First-principles data

Formula & Symmetry & Functional & Result \\
\hline
barium calcium molybdenum oxide (Ba3CaMo2O9) & C2, monoclinic & r2SCAN+U & volume of the unit cell (Z = 2) 434.7 Å³ \\
zirconium ruthenium palladium silicide (Zr2Ru3PdSi3) & Amm2, orthorhombic & GGA-PBEsol & volume of the unit cell (Z = 2) 268.6 Å³; volume per atom 14.92 Å³ \\
intermetallic WRh2Al & P4/mmm, tetragonal & r2SCAN+rVV10 & volume of the unit cell (4 atoms) 55.13 Å³ \\
rhodium titanium telluride (Rh3TiTe6) & P-31c, trigonal & GGA-PBEsol & volume of the unit cell (20 atoms) 450.0 Å³ \\
lithium lutetium telluride (Li3Lu2Te4) & R-3m, rhombohedral & r2SCAN+rVV10 & volume of the unit cell (hexagonal axes, Z = 3) 685.8 Å³ \\
Ga3AlSbAs3 & Cm, monoclinic & GGA-PBE & volume of the unit cell 403.8 Å³; number of atoms in the cell 16 \\
strontium ruthenium oxide (SrRuO3) & Pnma, orthorhombic & GGA-PBEsol & volume of the unit cell 237.2 Å³; number of atoms in the cell 20 \\
alpha-V2O5 & Pmmn, orthorhombic & optB88-vdW & volume of the unit cell (Z = 2) 177.4 Å³ \\
intermetallic Rh2Ir3Pt3 & C222, orthorhombic & r2SCAN+SOC & volume of the unit cell 231.5 Å³; number of atoms in the cell 16; volume per atom 14.47 Å³ \\
lithium chromium vanadium oxide (Li3CrV4O8) & C2/m, monoclinic & r2SCAN+U & volume of the unit cell (32 atoms) 292.5 Å³; volume per atom 9.140 Å³ \\
Si5CGe4 & R3m, rhombohedral & GFN1-xTB (tight binding) & volume of the unit cell (hexagonal axes, 30 atoms) 616.6 Å³ \\
MnAuSe4 & P2/m & r²SCAN & volume of the unit cell (Z = 1) 139.6 Å³; volume per atom 23.26 Å³ \\
C & Fd-3m & GGA-PBE & volume of the unit cell (8 atoms) 45.52 Å³ \\
cubic SrMoO3 & Pm-3m & GGA-PBEsol & volume of the unit cell 61.68 Å³; number of atoms in the cell 5 \\
cadmium zirconium fluoride (CdZrF6) & R-3, rhombohedral & MS-B86bl & volume of the unit cell (hexagonal axes, Z = 3) 473.9 Å³ \\
calcium iron oxide (Ca2Fe10O17) & P321, trigonal & r2SCAN+U & volume of the unit cell (29 atoms) 322.5 Å³ \\